{"formula": "tetragonal lanthanum manganese titanium germanide LaMnTiGe2", "sg": "I-4m2", "xc": "PBEsol", "cell volume V [Å³]": 187.6, "number of formula units Z": 2}